* Sr2GdCu2GaO7 (Ima2): r2SCAN and HSE06 (remark: signs depend on the cell's orientation) piezoelectric coefficient d15 -3.8 pC/N, piezoelectric coefficient d24 -0.5 pC/N, piezoelectric coefficient d31 -2.7 pC/N, piezoelectric coefficient d32 -0.1 pC/N, piezoelectric coefficient d33 3.3 pC/N